* Ge8Se7S (space group P-1): r²SCAN+rVV10 and r²SCAN mean polar LO phonon energy 27 meV
* BaSrZnS3 (space group Pnma): r²SCAN+rVV10 and r²SCAN mean polar LO phonon energy 34 meV
* MgIn2HfO6 (space group R3): DFT (r2SCAN) mean polar LO phonon energy 73 meV
* InS (space group R-3m): r²SCAN+rVV10 and r²SCAN mean polar LO phonon energy 38 meV
* MgBa2Se3 (space group Pnma): r²SCAN+rVV10 and r²SCAN mean polar LO phonon energy 23 meV
* CdErCsTe3 (space group Cmcm): r²SCAN+rVV10 and r²SCAN mean polar LO phonon energy 16 meV
* CuLaBaTeS2 (space group Cmcm): r²SCAN+rVV10 and r²SCAN mean polar LO phonon energy 25 meV
* BiGaPd2Zr2 (space group I-42d): DFT (r2SCAN) mean polar LO phonon energy 25 meV
* LaCaPTe (space group R3m): r²SCAN+rVV10 and r²SCAN mean polar LO phonon energy 30 meV
* Pb2O3 (space group Cmcm): r²SCAN+rVV10 and r²SCAN mean polar LO phonon energy 43 meV
* NbO2F (space group Ima2): DFT (r2SCAN) mean polar LO phonon energy 83 meV
* SnSr3Se4 (space group Pmm2): r²SCAN+rVV10 and r²SCAN mean polar LO phonon energy 19 meV
* MoCu2Se4 (space group I-42m): r²SCAN+rVV10 and r²SCAN mean polar LO phonon energy 28 meV
* SnK2As2S6 (space group P-3): r²SCAN+rVV10 and r²SCAN mean polar LO phonon energy 29 meV
* CaSiN2 (space group I-42d): DFT (r2SCAN) mean polar LO phonon energy 69 meV
* claudetite II (As2O3) (space group P21/c): r²SCAN+rVV10 and r²SCAN mean polar LO phonon energy 62 meV
* Bi2La4S9 (space group Pnma): r²SCAN+rVV10 and r²SCAN mean polar LO phonon energy 33 meV
* ZnCd3S4 (space group P-43m): DFT (r2SCAN) mean polar LO phonon energy 37 meV